Calculated properties

According to PBE, PdPtFe2 in Pmmm has a volume of the unit cell of 55.68 Å³, a number of formula units Z of 1 and a volume per atom of 13.92 Å³.
According to r²SCAN+rVV10, Lu2O3 in Pnma has a volume of the unit cell of 235.8 Å³, a number of formula units Z of 4 and a volume per atom of 11.79 Å³.
According to r²SCAN+rVV10+SOC, tetragonal TiBaO3 in P4mm has a volume of the unit cell (Z = 1) of 63.98 Å³ and a volume per atom of 12.80 Å³.
At the PBEsol level, ScTlSSe in R3m shows a volume of the unit cell (hexagonal axes) of 282.9 Å³ and a number of atoms in the cell of 12.